DFT results

According to DFT (r2SCAN), ZnSc2In (space group #47) has a heat of formation of -0.50 eV atom⁻¹.

According to SCAN+rVV10, MgCu2SiSSe3 (space group #8) (biaxially strained by +1.6% in the (001) plane) has a m_e* of 0.18 m_0.

According to DFT (r2SCAN), a randomly mixed alloy of ZrGe0.65Si0.35O4 (space group #88) has a heat of mixing of 3.9 meV atom⁻¹, a regular-solution interaction parameter of 0.102 eV per shared site, a density of 5.72 g/cc and a departure of the cell volume from Vegard's law (positive if larger) of 0.1 %.

At the DFT (r2SCAN) level, MoMnP (space group P-62m) shows an occupation n_4d per Mo atom of 5.5, an E_F-referenced center of mass of the occupied Mo 4d partial DOS of -3.10 eV, an occupation n_3d per Mn atom of 5.8, an E_F-referenced center of mass of the occupied Mn 3d partial DOS of -2.60 eV, an occupation n_3p per P atom of 3.6 and an E_F-referenced center of mass of the occupied P 3p partial DOS of -5.69 eV.

At the r²SCAN+rVV10 shifted to the HSE06 gap level, CsHgScSe3 (space group Cmcm) shows a computed blueshift of the absorption onset from the bandgap of 0.11 eV, a threshold energy for direct absorption of 10 per micrometer of 2.74 eV, a linear absorption coefficient (direct transitions, 589 nm) of 0.00 per μm and a photovoltaic efficiency limit of a 0.5 μm film from direct optical transitions of 14.1 %.

According to r²SCAN+SOC, conduction electrons in YNbRh2Sb2 (space group #31) (remark: The undoped crystal's own electrons and holes change the coefficient by 10 μV/K or more up to 10¹⁸ per cm³ at 600 K and up to 10¹⁹ at 900 K, and the second set's often at heavier doping and lower temperature too. Those values hang on the gap, and on giving electrons and holes the same relaxation time. HSE06 gives these bands a gap of 1.07 eV) has a max. power factor/τ (T = 300 K) of 7.7 ×10¹⁰ W/(m K² s), a max. power factor/τ (T = 600 K) of 19 ×10¹⁰ W/(m K² s) and a max. power factor/τ (T = 900 K) of 30 ×10¹⁰ W/(m K² s).

According to DFT-PBEsol, La2ZnAgGe2 (space group #187) has a bulk modulus B of 74 GPa.

At the r²SCAN shifted to the HSE06 gap level, Mg3Sn2O7 (space group Cmc21) shows a threshold energy for direct absorption of 1 per micrometer of 4.33 eV, a computed blueshift of the absorption onset from the bandgap of 0.09 eV, a threshold energy for direct absorption of 10 per micrometer of 5.13 eV, a linear absorption coefficient (direct transitions, 589 nm) of 0.00 per μm and a photovoltaic efficiency limit of a 0.5 μm film from direct optical transitions of 0.0 %.

At the DFT (r2SCAN) level, the (101) surface plane of Zr2Ti2C3 (space group #12) shows a WF of 3.47 eV.

At the r²SCAN+SOC level, free holes in SrTiO3 (strontium titanate) (space group #11) shows a thermopower S with 1e+18 carriers/cm³ at 300 K of 705 μV/K, a thermopower S with 1e+19 carriers/cm³ at 300 K of 507 μV/K, a thermopower S with 1e+20 carriers/cm³ at 300 K of 311 μV/K and a thermopower S with 1e+21 carriers/cm³ at 300 K of 131 μV/K.

According to hybrid DFT (HSE06), antisite Zn on the Ag sublattice (Zn_Ag) in AgZn2GaSe4 (space group #121) has a (+/0) thermodynamic transition level above the valence band edge of 1.82 eV and a (+/0) thermodynamic transition level below the conduction band edge of 0.02 eV.

According to DFT (r2SCAN), cubic KY3F10 has a shear modulus G of 46 GPa and an elastic modulus (E) of 119 GPa.

At the DFT (r2SCAN) level, the (010) surface plane of ordered PbZr0.75Ti0.25O3 (space group #8) (top layer half a plane of Pb2Zr2O2, then O) shows an E_CBM − E_SS (lowest unoccupied surface state) of 0.16 eV and a mean of the two principal surface stresses (tension positive) of 1.1 N/m.

According to r²SCAN shifted to the HSE06 gap+SOC, Cs2BaI2Cl2 (space group I4/mmm) has a refractive index in the long-wavelength limit of 1.69, an ion-clamped dielectric constant of 2.87, a n(589 nm) of 1.73, a long-wavelength birefringence of 0.041, a birefringence at a wavelength of 589 nm of 0.047 and an Abbe number V_d of 28.

According to r²SCAN with HSE06 band edges, Cr on Zr's site in Sr7Zr(BO3)6 (space group R-3) has a zero-phonon line for electron capture in charge state 0 of 4.00 eV, an E_rel (e⁻ capture at q = 0) of 0.99 eV, an average phonon energy for electron capture in charge state 0 of 98 meV, a Huang–Rhys factor S (lower bound, electron capture, q = 0) of 10.2, a classical activation energy for non-radiative electron capture by a centre of charge 0 of 2.28 eV and a vertical emission energy for radiative electron capture by the 0 state of 3.01 eV.

According to DFT (r2SCAN), Y3AgAl (space group #63) has a ρ × λ (worst axis) of 59.8 ×10⁻¹⁶ Ω m².

According to HSE06+SOC, conduction electrons in HfRh3B (space group #221) has a thermopower S with 1e+20 carriers/cm³ at 600 K of -94 μV/K.

According to DFT-PBEsol, SrCd2O3 (space group #65) has a frequency of the lowest Γ-point optical mode (negative values denote imaginary frequencies) of -162.4 cm⁻¹.

At the DFT (r2SCAN) level, Ni8Si2B (space group #12) shows a Ni 3d projected DOS at the Fermi level (states/eV per Ni atom) of 0.64, a Si 3p projected DOS at the Fermi level (states/eV per Si atom) of 0.24 and a B 2p projected DOS at the Fermi level (states/eV per B atom) of 0.24.

According to DFT (r2SCAN), Rh3B (space group Cmcm) has a CIELAB lightness L* of 86, an a* of -1, a b* (CIELAB color) of 4 and a C*_ab of 4.

According to DD-RSH-CAM, an interstitial H atom (H_i) in ordered Ga0.25Al1.75O3 (space group #148) (remark: further charges may be stable) has a (+/−) thermodynamic transition level above the valence band edge of 6.60 eV and a (+/−) thermodynamic transition level below the conduction band edge of 2.78 eV.

According to r²SCAN shifted to the HSE06 gap, Al2(HPO3)3 (aluminum phosphite) (space group #176) has a refractive index for 589 nm light polarised normal to the c axis of 1.58 and a c-axis refractive index at 589 nm of 1.60.

According to DFT (r2SCAN), Ta3Ir4Zn (space group #123) has an occupation n_5d per Ta atom of 3.9, an E_F-referenced center of mass of the occupied Ta 5d partial DOS of -3.09 eV, an occupation n_5d per Ir atom of 8.0, an E_F-referenced center of mass of the occupied Ir 5d partial DOS of -3.27 eV, an occupation n_3d per Zn atom of 10 and an E_F-referenced center of mass of the occupied Zn 3d partial DOS of -7.12 eV.

According to r²SCAN+rVV10, ordered CdSnSb0.5P1.5 (space group #5) has a maximum directional lattice thermal conductivity at 300 K from the Boltzmann transport equation with r2SCAN of 9.25 W/m·K.

According to DFT (r2SCAN), Ag2AsGaO4 (space group #164) has a m_e* of 0.48 m_0.

According to r²SCAN+rVV10, ordered Mg0.5Hg0.5SnAs2 (space group #82) (T/K = 600) has a 50% thermal conductivity accumulation frequency of 21 cm⁻¹ and a 90% thermal conductivity accumulation frequency of 90 cm⁻¹.

At the DFT (r2SCAN) level, HfTi4Sn (space group P6/mmm) shows a heat of formation of -0.18 eV atom⁻¹.

At the DFT (r2SCAN) level, VRh4Pt4 (space group #139) shows a main component V_zz of the EFG tensor at V of -0.04 ×10²¹ V/m², a η of the EFG at V of 0.00, a magnitude of the V quadrupole coupling constant of 0.051 MHz, a highest-frequency V NQR line of 0.011 MHz and a main component V_zz of the EFG tensor at Rh of 1.10 ×10²¹ V/m².

At the DFT (r2SCAN) level, NbMnB4 (space group P6/mmm) shows a Nb atomic magnetic moment μ(Nb) of -0.06 Bohr magnetons and a Mn atomic magnetic moment μ(Mn) of 2.86 Bohr magnetons.

At the r²SCAN+U level, AlTiO3 (space group #1) shows an Al a-axis RMS displacement at 298 K of 0.057 Å, a u_rms(Al) along b at 298 K of 0.059 Å, a 298 K rms displacement ⟨u_c²⟩^(1/2) of aluminum atoms of 0.059 Å, a Ti a-axis RMS displacement at 298 K of 0.058 Å, a u_rms(Ti) along b at 298 K of 0.059 Å and a 298 K rms displacement ⟨u_c²⟩^(1/2) of titanium atoms of 0.058 Å.

According to r²SCAN+rVV10, SnAs2 (space group Pa-3) has a bulk modulus B of 66 GPa.

According to r²SCAN shifted to the HSE06 gap, ThAs8O18 (space group C2/c) has a real part of the refractive index for E ∥ b at 589 nm of 1.82, a refractive index n for 589 nm light polarised at 29° to the c axis of 1.82 and a refractive index for 589 nm light polarised at an angle of 39° to the a-axis of 1.86.